When La₂ScPd₃Ge₄ (lanthanum scandium palladium germanide) (space group P-4m2) is calculated with r2SCAN, the compression modulus is 104 GPa.

When Sc₄Pb₂GeO₁₂ (space group P-1) (spin polarization neglected) is calculated with r2SCAN, the density is 6.46 g/cm^3.